Simulation summary

HSE gives rhombohedral Ca3VBr8 [No. 166] a maximum magnitude of the atomic-sphere moment μ(V) of 2.63 μ_B.
HSE gives cubic Cu3Pt4O12 [No. 204] a maximum magnitude of the atomic-sphere moment μ(Cu) of 0.55 μ_B.
HSE predicts that monoclinic K3CeBr6 [No. 14] has a maximum magnitude of the atomic-sphere moment μ(Ce) of 0.99 μ_B.
HSE gives Rb6CuSi2O8 [P-1] a maximum magnitude of the atomic-sphere moment μ(Cu) of 0.68 μ_B.
HSE gives monoclinic Na3Cr(BO3)(PO4) [No. 11] a maximum magnitude of the atomic-sphere moment μ(Cr) of 2.46 μ_B.
HSE predicts that NiThF6 [Fm-3m] has a maximum magnitude of the atomic-sphere moment μ(Ni) of 1.77 μ_B.
HSE predicts that monoclinic Na4Pt3RhO8 [No. 12] has a maximum magnitude of the atomic-sphere moment μ(Rh) of 0.53 μ_B.
HSE gives hexagonal ZrSnS2 [No. 194] a maximum magnitude of the atomic-sphere moment μ(Zr) of 0.32 μ_B.